r2SCANh run on Bi3CuO4Br2 (Amm2) finished: volume per atom = 19.2 Å3/atom
r²SCAN run on CsNaO (P4/nmm) finished: volume per atom = 21.4 Å3/atom